{"formula": "HgSr", "sg": "Pm-3m, no. 221", "xc": "r2SCAN", "−ΔE_rxn for N₂ uptake [eV per molecule]": 1.65, "N₂ uptake by weight in the first reaction step [%]": 1.6}